DFT results

Calculations on MgPt3Ga2 (P6/mmm) with r2SCAN meta-GGA yield a Pt 5d projected DOS at the Fermi level (states/eV per Pt atom) of 0.14, a Ga 4s projected DOS at the Fermi level (states/eV per Ga atom) of 0.042 and a Ga 4p projected DOS at the Fermi level (states/eV per Ga atom) of 0.29.

With r2SCAN meta-GGA, we obtain for monoclinic FePdCu (C2/m) a Fe 3d projected DOS at the Fermi level (states/eV per Fe atom) of 0.67, a Pd 4d projected DOS at the Fermi level (states/eV per Pd atom) of 0.20 and a Cu 3d projected DOS at the Fermi level (states/eV per Cu atom) of 0.12.

Calculations on rhombohedral Y₂Cu₂Se (R-3m) with r2SCAN meta-GGA yield an Y 4d projected DOS at the Fermi level (states/eV per Y atom) of 0.86, a Cu 3d projected DOS at the Fermi level (states/eV per Cu atom) of 0.10 and a Se 4p projected DOS at the Fermi level (states/eV per Se atom) of 0.078.

With r2SCAN meta-GGA, we obtain for tetragonal YScRu (I4mm) an Y 4d projected DOS at the Fermi level (states/eV per Y atom) of 0.42, a Sc 3d projected DOS at the Fermi level (states/eV per Sc atom) of 0.26 and a Ru 4d projected DOS at the Fermi level (states/eV per Ru atom) of 0.18.

Calculations on tetragonal Zr₁₂Zn₃In (P4/mmm) with r2SCAN meta-GGA yield a Zr 4d projected DOS at the Fermi level (states/eV per Zr atom) of 0.94, a Zn 3d projected DOS at the Fermi level (states/eV per Zn atom) of 0.016, an In 5s projected DOS at the Fermi level (states/eV per In atom) of 0.008 and an In 5p projected DOS at the Fermi level (states/eV per In atom) of 0.14.

With r2SCAN meta-GGA, we obtain for monoclinic HfTiNb (C2/m) a Hf 5d projected DOS at the Fermi level (states/eV per Hf atom) of 0.91, a Ti 3d projected DOS at the Fermi level (states/eV per Ti atom) of 1.30 and a Nb 4d projected DOS at the Fermi level (states/eV per Nb atom) of 0.88.

Calculations on tetragonal CaScPd (P4/nmm) with r2SCAN meta-GGA yield a Ca 3d projected DOS at the Fermi level (states/eV per Ca atom) of 0.57, a Sc 3d projected DOS at the Fermi level (states/eV per Sc atom) of 1.30 and a Pd 4d projected DOS at the Fermi level (states/eV per Pd atom) of 0.14.

With r2SCAN meta-GGA, we obtain for cubic RhPdAs (F-43m) a Rh 4d projected DOS at the Fermi level (states/eV per Rh atom) of 0.74, a Pd 4d projected DOS at the Fermi level (states/eV per Pd atom) of 0.41, an As 4s projected DOS at the Fermi level (states/eV per As atom) of 0.040 and an As 4p projected DOS at the Fermi level (states/eV per As atom) of 0.46.